Calculated properties

According to hybrid DFT (HSE06), neutral antisite Ni on the Ti sublattice in NiTi₂ (No. 140) (24-atom cell, Ni-rich) (remark: doubtful: it includes the strain energy of another functional's geometry) has an E_f of -0.64 eV.
At the DFT (PBEsol) level, a neutral Al interstitial in ScPtAl (Pnma) (24-atom cell, from the pure elements) shows an E_f of 1.85 eV.
According to SevenNet-l3i5 (machine-learned potential), a neutral Al-on-Ga antisite (site 4 of 5) in Ga5Al3P5As3 (P1) (32-atom cell, from the pure elements) has an E_f of -0.04 eV.
According to hybrid DFT (HSE06), a neutral O vacancy in ordered Li₂Hf₀.₅Zr₀.₅O₃ (No. 5) (O-rich) has an E_f of 6.84 eV.
According to PET-OMat-S (machine-learned potential), a neutral Ba vacancy (19-fold site) in Al₄AuPdBa₂ (No. 38) (32-atom cell, from the pure elements) has an E_f of 1.90 eV.
According to DFT (r2SCAN), a neutral O vacancy in cubic quadruple perovskite Mn₇SrO₁₂ (O-rich) has an E_f of 3.84 eV.
According to DFT (LDA), a neutral Hf vacancy in Hf3RhCoCuAl3 (P-6) (27-atom cell, from the pure elements) (remark: doubtful: it includes the strain energy of another functional's geometry) has an E_f of 3.77 eV.
At the DFT (r2SCAN) level, neutral antisite Zn on the Ni sublattice in ZnNiAs (No. 129) (24-atom cell, from the pure elements) shows an E_f of 0.93 eV.
At the BEEF-vdW level, a neutral In-on-Te antisite (site 1 of 3) in In3Ga2Te5 (C2/m) (30-atom cell, from the pure elements) (remark: doubtful: it includes the strain energy of another functional's geometry) shows an E_f of 0.57 eV.
According to DFT (PBEsol), a neutral Fe vacancy (next to 8 Fe) in Fe8Co (I4/mmm) (27-atom cell, Fe-rich) has an E_f of 2.36 eV.
At the hybrid DFT (HSE06) level, neutral antisite Rh on the Ge sublattice (5-fold site) in AlRh₄La₂Ge₃ (No. 115) (30-atom cell, from the pure elements) (remark: doubtful: it includes the strain energy of another functional's geometry) shows an E_f of 1.89 eV.
At the GAM level, neutral antisite In on the Ga sublattice (site 1 of 3) in Ga₃In₃Se₅Te (No. 156) (48-atom cell, from the pure elements) (remark: doubtful: it includes the strain energy of another functional's geometry) shows an E_f of 0.67 eV.
At the DFT (r2SCAN) level, a neutral Ba vacancy in Ba3Sc2Cr2As2O5 (I4/mmm) (site 2a at 0 0 0, Ba-rich) shows an E_f of 4.69 eV.
According to DFT (r2SCAN), a neutral Si-on-Ge antisite (site 12 of 13) in Sn2Ge13Si (P3m1) (48-atom cell, from the pure elements) has an E_f of 0.10 eV.
At the DFT (r2SCAN) level, a neutral O vacancy in CaLa2Cu2O6 (I4/mmm) (site 8g at 0 0.5 0.08, O-rich) shows an E_f of 3.04 eV.
According to DFT (PBEsol), a neutral Cu-on-Nb antisite in NbPdCu4 (F-43m) (24-atom cell, from the pure elements) has an E_f of 0.88 eV.
At the TM level, a neutral B vacancy in a sheet of BSe (36-atom cell, B-rich) (remark: doubtful: it includes the strain energy of another functional's geometry) shows an E_f of 1.91 eV.
At the DFT (r2SCAN) level, neutral antisite Ga on the Ru sublattice in Ga₂IrRuSr (No. 119) (25-atom cell, from the pure elements) shows an E_f of -0.65 eV.